Li3Mg5Ti14Si2O32 [P1, no. 1] / r²SCAN+U / unit cell volume: 602.0 Å³ / number of formula units Z: 1